Formula, Symmetry, Functional, Result, expt.
ScGa7N8, Cm, r2SCAN meta-GGA, NLO coefficient d_powder 5.28 pm/V; d_max for E(2ω) ∥ E(ω) 8.06 pm/V; nonlinear optical Miller delta δM 0.054 pm/V, -
ZnAl4As4Se, R3m, r2SCAN meta-GGA, NLO coefficient d_powder 23.2 pm/V; d_max for E(2ω) ∥ E(ω) 32.5 pm/V; nonlinear optical Miller delta δM 0.071 pm/V, -
WMo2Se4S2, P3m1, r2SCAN meta-GGA, NLO coefficient d_powder 9.22 pm/V; d_max for E(2ω) ∥ E(ω) 13.3 pm/V; nonlinear optical Miller delta δM 0.008 pm/V, -
Ba3GeO5, P-43m, r2SCAN meta-GGA, NLO coefficient d_powder 5.11 pm/V; d_max for E(2ω) ∥ E(ω) 6.98 pm/V; index of refraction 1.851; nonlinear optical Miller delta δM 0.357 pm/V, "Ba3GeO5 (tetragonal): refractive index 1.9 (at 589 nm, least principal value)"